First-principles data

## MnP-type cobalt monophosphide
MS2 results
formation energy per atom: -0.45 eV per atom
expt.: formation enthalpy -125.6 kJ/mol (298 K, relative to white phosphorus)

## Nb₁₀Ge₆S (P3̄1m, no. 162)
r²SCAN results
formation energy per atom: -0.62 eV per atom

## La₂Pd₃Ga₂ (Cmcm, no. 63)
r²SCAN results
formation energy per atom: -0.87 eV per atom

## MgZr(BO₃)₂ (R3̄, no. 148)
r²SCAN results
formation energy per atom: -3.04 eV per atom

## Ba2Cu3 (R-3m)
GGA-PBEsol results
formation energy per atom: 0.09 eV per atom

## Rb2CuZnF6 (I4/mmm)
r²SCAN results
formation energy per atom: -2.59 eV per atom

## Pb₃HgSn₂Te₆ (Amm2, no. 38)
GGA-PBEsol results
formation energy per atom: -0.27 eV per atom

## LaNiSn₃ (Pmn2₁, no. 31)
r²SCAN results
formation energy per atom: -0.55 eV per atom

## Ti₂SSe₂Te (P3m1, no. 156)
r2SCAN+rVV10 results
formation energy per atom: -1.26 eV per atom

## PdSi₄P₄ (P1, no. 1)
r²SCAN results
formation energy per atom: -0.22 eV per atom

## Y₃Cu (Pnma, no. 62)
r²SCAN results
formation energy per atom: -0.11 eV per atom

## W₂Ni₃Pt₄ (C2/m, no. 12)
r²SCAN results
formation energy per atom: -0.25 eV per atom

## Ba2Cu2Cd2Te5 (P1), P1 order with 59% unlike pairs
GGA-PBEsol results
formation energy per atom: -0.73 eV per atom

## Y₆Ru₅Cu (Immm, no. 71)
r²SCAN results
formation energy per atom: -0.31 eV per atom

## ScZrN₂ (P4/nmm, no. 129)
r²SCAN results
formation energy per atom: -2.10 eV per atom

## Na2PbHfCl8 (P2/m)
r2SCAN+rVV10 results
formation energy per atom: -1.95 eV per atom

## Zn₂SiGeP₂Sb₂ (P1, no. 1), 2/2 superlattice
MACE-MPA-0 (machine-learned potential) results
formation energy per atom: -0.11 eV per atom

## K2Mg(NH2)4 (P21/c)
r²SCAN results
formation energy per atom: -0.52 eV per atom

## Al2Fe3Ge (R-3m)
WC results
remark: not the ground state; doubtful: it includes the strain energy of another functional's geometry
formation energy per atom: -0.23 eV per atom

## KEr2CuS4 (Cmcm)
r²SCAN results
formation energy per atom: -1.93 eV per atom

## ZrOTe (P4/nmm, no. 129), 2D slab, 1L
rVV10 results
formation energy per atom: -2.15 eV per atom

## NbAl10 (Fd-3m)
r²SCAN results
formation energy per atom: -0.10 eV per atom

## CrHfWN₃ (P3m1, no. 156)
PET-OMat-S (machine-learned potential) results
formation energy per atom: -0.72 eV per atom

## PbGe₅Si₂ (Pmm2, no. 25)
r2SCAN+SOC results
remark: doubtful: it includes the strain energy of another functional's geometry
formation energy per atom: 0.12 eV per atom